Simulation summary

## RbVMoO₆ [Pnma]
r2SCAN results
cell volume V (Z = 4): 547.9 Å³

## Al3P2As [Pmm2]
GFN1-xTB (tight binding) results
cell volume V (Z = 2): 257.2 Å³

## Li4C2PN3 [Amm2]
PBEsol results
cell volume V: 287.3 Å³
number of atoms in the cell: 20
volume per atom: 14.37 Å³

## Ba2Bi3 [Immm]
PBEsol results
cell volume V: 378.3 Å³
number of atoms in the cell: 10
volume per atom: 37.83 Å³

## monoclinic zirconium dioxide [P2₁/c]
r2SCAN results
cell volume V: 141.7 Å³
number of formula units Z: 4

## CsRb₂MgI₅ [Immm]
PBEsol results
cell volume V (18 atoms): 807.9 Å³
volume per atom: 44.88 Å³

## Cu₂BeGeSe₄ [I-42m]
HSE06 results
cell volume V: 327.2 Å³
number of atoms in the cell: 16

## Sn₇Ge₃PbSi [P3m1]
r²SCAN+SOC results
cell volume V (Z = 1): 373.7 Å³